DFT results

Q: What does an independent-particle absorption spectrum (r2SCAN, shifted to HSE06's gap) give for ilmenite-type zinc metagermanate in No. 148?
A: The computed height of the onset of absorption above the band gap is 0.35 eV, the birefringence at 589 nm is 0.020 and the refractive index at 589 nm is 1.94.

Q: What does an independent-particle absorption spectrum (r2SCAN, shifted to HSE06's gap) give for Cu2BeSiTe4 in I-42m?
A: The computed height of the onset of absorption above the band gap is 0.33 eV, the birefringence at 589 nm is 0.448 and the refractive index at 589 nm is 3.24.